First-principles data

[r2SCAN with HSE06 band edges] VSi₂ on top of InAs(001) (remark: this method failed a lab check: a barrier's change between two contacts on one III–V crystal; this method failed a lab check: a barrier's change between two nitrides or other such compounds on Si or Ge): n-type Schottky barrier height = -0.348 eV, p-type Schottky barrier height = 0.597 eV
[r2SCAN with spin–orbit coupling] SrLaAsTe in No. 160, free holes (remark: The undoped crystal's own electrons and holes change the coefficient by 10 μV/K or more up to 10¹⁸ per cm³ at 900 K, and the second set's often at heavier doping and lower temperature too. Those values hang on the gap, and on giving electrons and holes the same relaxation time. r2SCAN usually makes a gap too narrow. HSE06 gives these bands a gap of 1.12 eV): Seebeck coefficient S at T = 900 K and doping concentration 1e+18 cm⁻³ = 519 μV/K, Seebeck coefficient S at T = 900 K and doping concentration 1e+19 cm⁻³ = 431 μV/K, Seebeck coefficient S at T = 900 K and doping concentration 1e+20 cm⁻³ = 248 μV/K, Seebeck coefficient S at T = 900 K and doping concentration 1e+21 cm⁻³ = 116 μV/K